DFT results

Formula; Space group; Method; Width of the photon-energy range with hyperbolic dispersion [eV]; avg. Im ε_inter for λ from 800 to 2500 nm
LaPtAuIn2; P4/nmm; r2SCAN; 0.00; 36
orthorhombic Ca2Ni3SnGe; Pmma, no. 51; r2SCAN; 0.00; 31
PdCu2Zn6; P-62m; r2SCAN; 0.00; 35
rhombohedral Sr4Zn2Ga; R-3m, no. 166; r2SCAN; 0.00; 39
Ca2PtZn3Ga4; P-4m2; r2SCAN; 0.00; 32
hexagonal CaPd3Ga2; P6/mmm, no. 191; r2SCAN; 0.00; 34
orthorhombic ErZn3; Pnma, no. 62; r2SCAN; 0.00; 39
orthorhombic ordered LaGa2.5Al1.5; Ibam, no. 72; r2SCAN; 0.00; 54
tetragonal La4YSe5; I4/m, no. 87; r²SCAN+rVV10; 0.00; 5.3
orthorhombic LaY2Se3; Immm, no. 71; r²SCAN+rVV10; 0.00; 6.1
hexagonal Sr3PtIn3Ge2; P-62m, no. 189; r2SCAN; 0.00; 22
orthorhombic Ho2NiSn6; Cmmm, no. 65; r2SCAN; 0.00; 38
tetragonal BaSrRh2Sn2; P4mm, no. 99; r2SCAN; 0.00; 16
ScRhZn11; C2/m; r2SCAN; 0.00; 52
RhPt4Zn5; P4/mmm; r2SCAN; 0.00; 31
hexagonal Mg2CuIn; P63/mmc, no. 194; r2SCAN; 0.07; 25
Mg3Hf2Zr2; Cmmm; r2SCAN; 0.00; 46
orthorhombic Mg5In3; Cmmm, no. 65; r2SCAN; 0.00; 52
orthorhombic ordered In0.5Ga1.5Sn; Cmcm, no. 63; r2SCAN; 0.00; 61
tetragonal CaIrPdSn2; P4/nmm, no. 129; r2SCAN; 0.00; 41
monoclinic La2Pt2Ga; C2/c, no. 15; r2SCAN; 0.00; 44
PtTe2; Pnma; r²SCAN+rVV10; 0.00; 38
NbS2; R-3m; r²SCAN+rVV10; 0.38; 7.9
orthorhombic ScAuZn3; Imm2, no. 44; r2SCAN; 0.00; 31